* triclinic NaZn(OH)₃·3H₂O [P-1, no. 2]: r2SCAN+rVV10 n-type DOS effective mass 0.51 m_e, effective density of states in the conduction band at 300 K 9.2e+18 per cm³, CB1–CB2 separation 1.35 eV, hole eff. mass 5.4 m_e, valence-band density-of-states effective mass 5.5 m_e, Nv at 300 K 3.2e+20 per cm³
* trigonal TlBiMnBr₆ [P-31c, no. 163]: r2SCAN+U+rVV10 n-type DOS effective mass 3.4 m_e, effective density of states in the conduction band at 300 K 1.6e+20 per cm³, CB1–CB2 separation within the CBM spin channel 0.01 eV, hole eff. mass 1.6 m_e, valence-band density-of-states effective mass 2.3 m_e, Nv at 300 K 9e+19 per cm³
* RbBeScSe3 [Cmcm]: r2SCAN+rVV10 n-type DOS effective mass 1.2 m_e, effective density of states in the conduction band at 300 K 3.4e+19 per cm³, CB1–CB2 separation 0.15 eV, hole eff. mass 0.53 m_e, valence-band density-of-states effective mass 1.0 m_e, Nv at 300 K 2.6e+19 per cm³
* cubic K₂LiGaF₆ [Fm-3m, no. 225]: DFT (r2SCAN) n-type DOS effective mass 0.67 m_e, effective density of states in the conduction band at 300 K 1.4e+19 per cm³, CB1–CB2 separation 3.46 eV, hole eff. mass 4.3 m_e, valence-band density-of-states effective mass 15 m_e, Nv at 300 K 1.4e+21 per cm³
* trigonal Ba₃SrBe₂O₆ [P-3m1, no. 164]: DFT (r2SCAN) n-type DOS effective mass 0.52 m_e, effective density of states in the conduction band at 300 K 9.5e+18 per cm³, CB1–CB2 separation 1.07 eV, hole eff. mass 1.7 m_e, valence-band density-of-states effective mass 2.5 m_e, Nv at 300 K 1e+20 per cm³
* harmunite (CaFe₂O₄): r2SCAN+U n-type DOS effective mass 5.5 m_e, effective density of states in the conduction band at 300 K 3.2e+20 per cm³, CB1–CB2 separation within the CBM spin channel 0.00 eV, separation between Ec↑ and Ec↓ 0.12 eV, hole eff. mass 1.8 m_e, valence-band density-of-states effective mass 3.0 m_e
* rhombohedral NaTlGa₂Cl₈ [R-3, no. 148]: r2SCAN+rVV10 n-type DOS effective mass 1.5 m_e, effective density of states in the conduction band at 300 K 4.5e+19 per cm³, CB1–CB2 separation 0.28 eV, hole eff. mass 10 m_e, valence-band density-of-states effective mass 16 m_e, Nv at 300 K 1.7e+21 per cm³
* monoclinic LuCrO₄Cl [C2/m, no. 12]: DFT (r2SCAN) n-type DOS effective mass 3.0 m_e, effective density of states in the conduction band at 300 K 1.3e+20 per cm³, CB1–CB2 separation 0.08 eV, hole eff. mass 1.4 m_e, valence-band density-of-states effective mass 9.3 m_e, Nv at 300 K 7.1e+20 per cm³
* monoclinic Cs₂PbZn₂S₄ [C2/m, no. 12]: r2SCAN+rVV10 n-type DOS effective mass 0.77 m_e, effective density of states in the conduction band at 300 K 1.7e+19 per cm³, CB1–CB2 separation 0.81 eV, hole eff. mass 1.3 m_e, valence-band density-of-states effective mass 2.2 m_e, Nv at 300 K 8.3e+19 per cm³
* Co3(C4O4)2(OH)2 [C2/m]: DFT (r2SCAN) n-type DOS effective mass 4.9 m_e, effective density of states in the conduction band at 300 K 2.7e+20 per cm³, CB1–CB2 separation within the CBM spin channel 0.11 eV, separation between Ec↑ and Ec↓ 1.13 eV, hole eff. mass 3.0 m_e, valence-band density-of-states effective mass 3.1 m_e
* monoclinic Sr₂CeTaO₆ [P2₁/c, no. 14]: r2SCAN+U n-type DOS effective mass 0.62 m_e, effective density of states in the conduction band at 300 K 1.2e+19 per cm³, CB1–CB2 separation within the CBM spin channel 0.11 eV, separation between Ec↑ and Ec↓ 0.09 eV, valence-band density-of-states effective mass 31 m_e, Nv at 300 K 4.4e+21 per cm³
* monoclinic KAgHfSe₂S [P2₁/m, no. 11]: r2SCAN+rVV10 n-type DOS effective mass 0.88 m_e, effective density of states in the conduction band at 300 K 2.1e+19 per cm³, CB1–CB2 separation 0.27 eV, hole eff. mass 0.68 m_e, valence-band density-of-states effective mass 1.2 m_e, Nv at 300 K 3.5e+19 per cm³